DFT results

| Compound | Symmetry | Method | Optical absorption per unit volume of a small spherical particle in water between 400 and 700 nm [μm²/μm³] | Optical absorption per unit volume of a small spherical particle in water between 700 and 1350 nm [μm²/μm³] |
|---|---|---|---|---|
| Ti6C3ON2 | C2/m, #12 | r²SCAN | 19 | 9.6 |
| Sc2TiCo3 | Cmmm | r²SCAN | 10 | 6.0 |
| Ni2Zn3Si | Fd-3m, #227 | r²SCAN | 13 | 5.1 |
| La2CuIn | P4/mmm, #123 | r²SCAN | 19 | 5.2 |
| ScHf4Ru5 | P4/mmm, #123 | r²SCAN | 11 | 4.3 |
| Cs2Hg2SnI4 | I4/mmm, #139 | r²SCAN+rVV10 | 13 | 6.3 |
| La2Ni2Sn3 | Cmcm, #63 | r²SCAN | 14 | 5.2 |
| Ni12GaAs3 | P4/mmm, #123 | r²SCAN | 18 | 2.2 |